Calculated properties

compound & symmetry & functional & n$_{∞}$ & electronic dielectric constant & index of refraction at 589 nm & long-wavelength Δn & optical birefringence at 589 nm & direct optical absorption onset E$_{onset}$ at 1 μm⁻¹ [eV] \\
\hline
CuNa$_{2}$O$_{2}$ & Immm & r²SCAN shifted to the HSE06 gap & 1.94 & 3.76 & 2.11 & 0.414 & 0.689 & 2.59 \\